Calculated properties

## Cs2 F6 Ru1 Tl1 (space group Fm-3m)
PET-OMat-S (machine-learned potential) results
volume of the conventional unit cell (Z = 4): 836.4 Å³

## Al1 Ga3 Sb4 (space group P-4m2)
DFT-PBE results
volume of the conventional unit cell: 240.4 Å³
number of formula units Z: 1
volume per atom: 30.05 Å³